Compound, Symmetry, Method, Result
HfW2AlC2, P63/mmc, r²SCAN, density of states within about 0.4 eV of the Fermi level 0.426 states/eV per atom
La2Ru2Al, Cmce, r²SCAN, states at the Fermi level 0.58 per eV per atom